Computed values

Within r²SCAN+DMFT at 600 K with J = 1.2 eV and a fixed double counting, paramagnetic, with an assumed rate for phonons, L21 Ni2MnSb (j: 1.2, double counting: fixed, bands: r2scan, kelvin: 600) (remark: sensitive to the assumed scattering) is found to have a paramagnetic DMFT Seebeck coefficient at 600 K of 17.8 uV/K.